First-principles data

When orthorhombic Y₃MgIn₂ (space group #65) is calculated with r²SCAN, the maximum ρλ over the transport axes is 46.2 ×10⁻¹⁶ Ω m².

We ran r²SCAN+rVV10 on monoclinic CsRbNaBP₂ (space group #12) and found that its hole mass along the b-axis is 1.2 m_e, its hole mass m_h at 7 degrees from [101] is 3.4 m_e and its hole mass m_h at 8 degrees from [10−1] is 15 m_e.

When electrons in ZrSnTe (space group P4/nmm) is calculated with r²SCAN+SOC (remark: The undoped crystal's own electrons and holes change the coefficient by 10 μV/K or more up to 10²¹ per cm³ at 300 K, up to 10²¹ at 600 K and up to 10²¹ at 900 K, and the second set's often at heavier doping and lower temperature too. Those values, of which some even have their sign reversed, hang on the overlap, and on giving electrons and holes the same relaxation time. r2SCAN can close a real gap. HSE06 gives these bands no gap), the thermopower at 600 K for a doping level of 1e+18 cm⁻³ is 17 uV/K and the thermopower at 600 K for a doping level of 1e+19 cm⁻³ is 16 uV/K.

When tetragonal ThFe₂C₂ (space group #139) is calculated with r²SCAN, the calculated band gap is 0.00 eV.

We ran r²SCAN+rVV10 on triclinic Bi₂CuF₁₂ (space group #2) and found that its root-mean-square displacement of bismuth atoms along a at 298 K is 0.108 Å, its rms displacement of Bi along the b axis at 298 K is 0.099 Å, its square root of the c-axis mean-square displacement (MSD) of Bi at 298 K is 0.103 Å, its root-mean-square displacement of copper atoms along a at 298 K is 0.110 Å, its rms displacement of Cu along the b axis at 298 K is 0.098 Å and its square root of the c-axis mean-square displacement (MSD) of Cu at 298 K is 0.107 Å.

When monoclinic Au₃GaSn (space group #12) is calculated with r²SCAN, the Ga-site V_zz is 5.04 ×10²¹ V/m², the η_Q(Ga) is 0.77, the absolute value of the nuclear quadrupole coupling constant of gallium is 20.8 MHz, the highest Ga NQR frequency is 11.4 MHz, the Sn-site V_zz is -8.73 ×10²¹ V/m² and the η_Q(Sn) is 0.42.

We ran r²SCAN on Ni9In2Sb (space group P4/mmm) and found that its magnetic moment is 0.00 μB per atom.

We ran r²SCAN on tetragonal NbCo₂Pt (space group #123) and found that its logarithmic volume derivative of the magnetic moment is 2.62 and its modulus of hydrostatic compression is 243 GPa.